formula, space group, functional, result
monoclinic strontium metaniobate, -, r2SCAN + spin-orbit coupling, valence spin splitting 0.00 meV; valence spin splitting coefficient α 0.00 eV Å; conduction spin splitting 0.00 meV; conduction spin splitting coefficient α 0.00 eV Å
Rb2Zn3PdF12, R-3m, r2SCAN + spin-orbit coupling, valence spin splitting 0.00 meV; valence spin splitting coefficient α 0.00 eV Å; conduction spin splitting 0.00 meV; conduction spin splitting coefficient α 0.00 eV Å
triclinic C14H10N2O2, No. 2, r2SCAN + spin-orbit coupling, valence spin splitting 0.00 meV; valence spin splitting coefficient α 0.00 eV Å; conduction spin splitting 0.00 meV; conduction spin splitting coefficient α 0.00 eV Å
C12H12FNO3, P-1, r2SCAN + spin-orbit coupling, valence spin splitting 0.00 meV; valence spin splitting coefficient α 0.00 eV Å; conduction spin splitting 0.00 meV; conduction spin splitting coefficient α 0.00 eV Å
CsBaVSe4, P21/m, r2SCAN + spin-orbit coupling, valence spin splitting 0.00 meV; valence spin splitting coefficient α 0.00 eV Å; conduction spin splitting 0.00 meV; conduction spin splitting coefficient α 0.00 eV Å
rhombohedral LaAc3Al4O12, No. 166, r2SCAN + spin-orbit coupling, valence spin splitting 0.00 meV; valence spin splitting coefficient α 0.00 eV Å; conduction spin splitting 0.00 meV; conduction spin splitting coefficient α 0.00 eV Å
orthorhombic CsTl2MgF5, No. 71, r2SCAN + spin-orbit coupling, valence spin splitting 0.00 meV; valence spin splitting coefficient α 0.00 eV Å; conduction spin splitting 0.00 meV; conduction spin splitting coefficient α 0.00 eV Å
C38H32As2, C2, r2SCAN + spin-orbit coupling, valence spin splitting 0.00 meV; conduction spin splitting 0.00 meV